First-principles data

an YIn/AlGaAs₂(001) stack was studied in r²SCAN with HSE06 band edges (remark: this method failed its lab check), where its n-type Schottky barrier equals 0.47 eV and its p-type Schottky barrier equals 1.27 eV.
Within r²SCAN+rVV10 with HSE06 band edges, the Pt(111)–Si₃N₄(101̄0) (β-silicon nitride structure) interface is found to have an n-type Schottky barrier of 4.00 eV.
a film of hexagonal Mg(0001) on hexagonal SrAgP(101̄2), coincidence cell 2 was studied in r²SCAN+rVV10 with HSE06 band edges (remark: this method failed a lab check: a barrier's change between two metals on one substrate), where its n-type Schottky barrier equals 0.742 eV and its p-type Schottky barrier equals 0.201 eV.
Within r²SCAN+rVV10 with HSE06 band edges, a film of AuCu3-type TmIn₃(100) on half-Heusler LiAlGe(110) (remark: this method failed a lab check: a barrier's change between two metals on one substrate; 4f levels left out) is found to have an n-type Schottky barrier of 0.125 eV and a p-type Schottky barrier of 0.200 eV.